* Co4Pd8NiPt3 (space group R3m): EAM (force field) cell volume V (hexagonal axes) 655.0 Å³, number of formula units Z 3, volume per atom 13.65 Å³